Q: What does hybrid DFT (HSE06) give for orthorhombic ordered PbS0.5Te0.5 (Fddd) (I41/amd-ordered)?
A: The cell length a is 6.297 Å, the unit cell dimension c is 12.43 Å, the crystallographic density D_x is 7.739 g/cm3 and the average nearest-neighbor distance ⟨d_NN⟩ is 2.973 Å.

Q: What does r²SCAN+rVV10 give for PbSe (100) on top of CaSO4 (010)?
A: The ideal work of separation (W_sep) is 0.25 J/m2, the shortest nearest-neighbour distance across the interface is 2.92 Å and the interface dipole is 0.04 eV.

Task: estimate the hybrid DFT (HSE06) result for hexagonal GaCrNbC (11-20) (P6_3mc) (6.0 Å thick film).
Answer: calculated band-gap energy 0.00 eV

Q: What does HISS give for Ti3O (R-3c)?
A: The lowest ω_opt(Γ) (< 0 if imaginary) is 170.6 1/cm.